First-principles data

We ran GGA-PBE on body-centered cubic Mo and found that its volume of the conventional unit cell (2 atoms) is 31.65 Å³.
When Hf2NiSbTi4 in No. 6 is calculated with HSE12s, the volume of the conventional unit cell (8 atoms) is 141.2 Å³ and the volume per atom is 17.65 Å³.
When Pt3Sb2Se2 in No. 12 is calculated with r²SCAN, the volume of the conventional unit cell (28 atoms) is 611.5 Å³ and the volume per atom is 21.84 Å³.
When BaHgPd in No. 194 is calculated with r²SCAN, the volume of the conventional unit cell is 173.6 Å³, the number of formula units Z is 2 and the volume per atom is 28.94 Å³.
When scheelite O4SrW in No. 88 is calculated with PBE+U, the volume of the conventional unit cell (Z = 4) is 365.3 Å³.
When CdHgS2 in No. 160 is calculated with PET-OMAD-S (machine-learned potential), the volume of the conventional unit cell (hexagonal axes) is 300.2 Å³ and the number of atoms in the cell is 12.
When AuBi2 in No. 225 is calculated with r2SCAN+rVV10, the volume of the conventional unit cell is 341.2 Å³ and the number of formula units Z is 4.
When C6Ge6Si3Sn in No. 6 is calculated with GGA-PBEsol, the volume of the conventional unit cell is 225.6 Å³ and the number of formula units Z is 1.
We ran PET-OMat-S (machine-learned potential) on FeNi4Y in No. 216 and found that its volume of the conventional unit cell is 325.0 Å³ and its number of formula units Z is 4.
We ran HSE on CdRh2Zn in Fm-3m and found that its volume of the conventional unit cell is 238.8 Å³, its number of formula units Z is 4 and its volume per atom is 14.92 Å³.
When AgAl3Cu3 in No. 146 is calculated with PET-OMAD-S (machine-learned potential), the volume of the conventional unit cell (hexagonal axes) is 287.0 Å³, the number of formula units Z is 3 and the volume per atom is 13.67 Å³.
When AuMg4Rh in No. 123 is calculated with GGA-PBEsol, the volume of the conventional unit cell is 105.5 Å³ and the number of atoms in the cell is 6.
We ran r2SCAN+rVV10 on Rh9As8 in Fm-3m and found that its volume of the conventional unit cell (68 atoms) is 1244 Å³.
We ran r²SCAN on CdSnTe4Zn2 in No. 12 and found that its volume of the conventional unit cell is 424.2 Å³ and its number of atoms in the cell is 16.
When Ge3N8Sn3 in No. 6 is calculated with GGA-PBEsol, the volume of the conventional unit cell is 198.9 Å³, the number of formula units Z is 1 and the volume per atom is 14.20 Å³.
We ran optB88-vdW on LaNi2P2 in No. 139 (remark: doubtful: it relaxed to a cell whose proportions differ from the given one's by over 8%) and found that its volume of the conventional unit cell is 163.4 Å³, its number of formula units Z is 2 and its volume per atom is 16.34 Å³.
When corundum-type In2O3 in R-3c is calculated with GGA-PBEsol, the volume of the conventional unit cell (hexagonal axes, Z = 6) is 383.7 Å³ and the volume per atom is 12.79 Å³.
When Cd11InPTe15Zn4 in No. 8 is calculated with HSEsol, the volume of the conventional unit cell is 2036 Å³ and the number of formula units Z is 2.
We ran r²SCAN on Sr4Pd3Sn in Pmm2 and found that its volume of the conventional unit cell is 238.4 Å³ and its number of atoms in the cell is 8.
When O6Pb3Si in No. 148 is calculated with MACE-MPA-0 (machine-learned potential), the volume of the conventional unit cell (hexagonal axes, Z = 3) is 394.3 Å³.
When H3N3Th2 in No. 8 is calculated with r2SCAN+rVV10, the volume of the conventional unit cell is 207.2 Å³ and the number of formula units Z is 2.
When 4H-CSi in No. 186 is calculated with GGA-PBEsol, the volume of the conventional unit cell (Z = 4) is 82.63 Å³ and the volume per atom is 10.33 Å³.
We ran r2SCAN+rVV10 on As2Cd3SnTe2 in No. 26 and found that its volume of the conventional unit cell (Z = 2) is 505.4 Å³.
When Rh3Ti5 in No. 229 is calculated with PET-OMAD-S (machine-learned potential), the volume of the conventional unit cell is 234.3 Å³ and the number of atoms in the cell is 16.
When AlGaIn2S6 in No. 146 is calculated with GGA-PBEsol, the volume of the conventional unit cell (hexagonal axes) is 590.5 Å³ and the number of formula units Z is 3.
When Cs2Cd2Cl3I3 in P-4m2 is calculated with PET-OMAD-S (machine-learned potential), the volume of the conventional unit cell is 347.9 Å³, the number of formula units Z is 1 and the volume per atom is 34.79 Å³.
When Ge2Li2RaZn2 in No. 166 is calculated with r²SCAN, the volume of the conventional unit cell (hexagonal axes, 21 atoms) is 447.7 Å³.
When NaNbO3 in No. 99 is calculated with r²SCAN, the volume of the conventional unit cell (Z = 1) is 62.25 Å³ and the volume per atom is 12.45 Å³.
When D022 Al3Ta is calculated with r²SCAN, the volume of the conventional unit cell is 125.1 Å³ and the number of formula units Z is 2.
When rock-salt EuTe in Fm-3m is calculated with B3LYP, the volume of the conventional unit cell is 305.8 Å³ and the number of atoms in the cell is 8.
We ran r²SCAN on GdHO in No. 166 and found that its volume of the conventional unit cell (hexagonal axes) is 238.9 Å³ and its number of atoms in the cell is 18.
When BaIr in No. 166 is calculated with HSE, the volume of the conventional unit cell (hexagonal axes) is 437.1 Å³, the number of formula units Z is 6 and the volume per atom is 36.43 Å³.